{"compound": "KCo2PdCl8", "space_group": "P-1", "method": "r²SCAN+U+rVV10 shifted to the HSE06 gap", "calculated offset of the absorption onset above the band gap [eV]": 0.18, "E_onset (direct absorption, α = 10/μm) [eV]": 2.07, "α_dir(589 nm) [per μm]": 12, "theoretical maximum power conversion efficiency of a 0.5 μm thick solar cell from direct absorption [%]": 25.5}